First-principles data

Calculations on Nb3Cu2AuZn6 (Cmmm) with LDA yield a DOS within ~0.4 eV of E_F of 0.406 states/eV per atom.

With optPBE-vdW, we obtain for TaNb2MoAs4 (P1) a DOS within ~0.4 eV of E_F of 0.415 states/eV per atom and a formation energy referenced to the Pc phases of NbMoAs2 and TaNbAs2 of 1.481 meV/atom.

Calculations on a neutral V vacancy (next to 6 N) in Nb2VCN2 (P3m1) (48-atom cell) with r2SCAN+rVV10 yield a DOS within ~0.4 eV of E_F of 0.420 states/eV per atom, a spin polarization near the Fermi level of 9.71 %, a total magnetic moment per cell of 3.053 μ_B and a maximum atom-resolved spin moment of 0.732 μ_B.

Calculations on AgIn (Pnma) with r²SCAN yield a DOS within ~0.4 eV of E_F of 0.304 states/eV per atom.

With r2SCAN+D3(BJ), we obtain for C8H4As2 (P21/c) (remark: doubtful) a DOS within ~0.4 eV of E_F of 0.022 states/eV per atom.

Calculations on SrPdCuGe2 (I-4m2) with HSE06 yield a DOS within ~0.4 eV of E_F of 0.365 states/eV per atom.